Simulation summary

## BaSm2Ti4O12 (space group Pm)
r²SCAN results
unit cell volume (171 atoms): 2088 Å³

## Dy2CF2 (space group P-3m1)
r²SCAN results
unit cell volume: 72.85 Å³
number of atoms in the cell: 5

## CoPdSi2 (space group Pmc21)
r²SCAN+rVV10 results
unit cell volume: 103.4 Å³
number of atoms in the cell: 8

## hexagonal Li3Sb (space group P63/mmc)
PET-MAD-S 1.6 (machine-learned potential) results
unit cell volume: 157.0 Å³
number of formula units Z: 2

## BaRuH8 (space group Cmcm)
r²SCAN results
unit cell volume (Z = 4): 432.8 Å³

## Mg2TeSe (space group P-4m2)
GGA-PBE results
unit cell volume: 124.8 Å³
number of formula units Z: 1

## Tl2Co3F8 (space group C2/m)
r²SCAN+U+rVV10 results
unit cell volume (Z = 2): 419.6 Å³
volume per atom: 16.14 Å³

## MnP4O11 (space group P-1)
r²SCAN+U results
unit cell volume (64 atoms): 835.8 Å³

## Ir4In3Pb3 (space group P2/m)
r²SCAN results
unit cell volume: 207.0 Å³
number of atoms in the cell: 10
volume per atom: 20.70 Å³

## CoGaSe3 (space group R-3m)
r²SCAN+rVV10 results
unit cell volume (hexagonal axes): 575.7 Å³
number of formula units Z: 6

## stannite BeCu2SnSe4 (space group I-42m)
PET-OMAD-S (machine-learned potential) results
unit cell volume (Z = 2): 336.6 Å³
volume per atom: 21.04 Å³

## NaVWO6 (space group P312)
r²SCAN results
unit cell volume: 111.8 Å³
number of formula units Z: 1